{"compound": "BiCoSeO6", "space_group": "No. 163", "method": "r2SCAN+U", "isochoric heat capacity (50 K) [J/(mol K)]": 26.1, "isochoric heat capacity (100 K) [J/(mol K)]": 59.4, "isochoric heat capacity (200 K) [J/(mol K)]": 121.5, "isochoric heat capacity (298 K) [J/(mol K)]": 161.1, "isochoric heat capacity (600 K) [J/(mol K)]": 204.3, "isochoric heat capacity (1000 K) [J/(mol K)]": 216.9}
{"compound": "high-temperature GeSe2", "method": "r2SCAN+rVV10", "isochoric heat capacity (50 K) [J/(mol K)]": 28.8, "isochoric heat capacity (100 K) [J/(mol K)]": 48.6, "isochoric heat capacity (200 K) [J/(mol K)]": 65.1, "isochoric heat capacity (298 K) [J/(mol K)]": 70.2, "isochoric heat capacity (600 K) [J/(mol K)]": 73.5, "isochoric heat capacity (1000 K) [J/(mol K)]": 74.4, "measured": "GeSe2 (phase not stated): heat capacity = 71.7 J/(mol K) (298.15 K, adiabatic calorimetry)"}